First-principles data

When YAl(BO₃)₂ (R3̄) is calculated with r²SCAN, quasi-harmonic to first order, at constant pressure, with the electrons' part, if any, the r2SCAN isobaric heat capacity at 300 K is 152 J/(mol K).